DFT results

| Crystal | Symmetry | System | Theory | Result |
|---|---|---|---|---|
| niobium platinum telluride (NbPtTe₅) | Cmcm | - | r2SCAN+rVV10 | niobium electric field gradient (Vzz) -4.76 ×10²¹ V/m²; asymmetry parameter of the electric field gradient at Nb 0.23; modulus of the niobium nuclear quadrupole coupling e²Qq/h 36.8 MHz; highest Nb NQR frequency 6.11 MHz |
| silver copper oxide (AgCuO₂) | P2₁/c | (001) facet, t_film = 4.8 Å | PBEsol | ⟨dNN⟩ 1.870 Å; film thickness t from the outermost nuclear positions 3.643 Å; minimum distance between any two atoms 1.790 Å |